PET-OMat-S (machine-learned potential) gives aluminium tantalate in P-42_1m a cell volume V (Z = 2) of 131.8 Å³.
r²SCAN+rVV10 predicts that La3AuN in Pnma has a cell volume V of 506.6 Å³ and a number of formula units Z of 4.
SevenNet-0+D3(BJ) (machine-learned potential) predicts that BaBi2Ca4O2 in Pmm2 has a cell volume V of 235.5 Å³ and a number of formula units Z of 1.
MACE-MPA-0 (machine-learned potential) gives Ge3Si5Ti8 in C2/m (remark: doubtful) a cell volume V of 485.9 Å³, a number of atoms in the cell of 32 and a volume per atom of 15.18 Å³.
r²SCAN+rVV10 gives Mn2VS4 in P4122 a cell volume V of 519.4 Å³ and a number of atoms in the cell of 28.
hybrid DFT (HSE06) gives CaMg2Cu3 in P4/mmm a cell volume V of 109.7 Å³ and a number of atoms in the cell of 6.
DFT (r2SCAN) gives CuSi3 in Imma a cell volume V of 1145 Å³ and a number of formula units Z of 16.
DFT (r2SCAN) predicts that CuPd3Pt2 in P4/mmm has a cell volume V of 86.82 Å³, a number of formula units Z of 1 and a volume per atom of 14.47 Å³.
DFT (r2SCAN) predicts that AcO6ScTe in P312 has a cell volume V of 132.8 Å³ and a number of formula units Z of 1.
DFT (r2SCAN) predicts that FeVZr in Amm2 has a cell volume V of 378.5 Å³ and a number of atoms in the cell of 24.
DFT (r2SCAN) predicts that AlAuSc2 in P4/mmm has a cell volume V (Z = 1) of 77.28 Å³.
DFT (PBEsol) predicts that GeSb2Se2Te2 in R-3m has a cell volume V (hexagonal axes, Z = 3) of 552.8 Å³.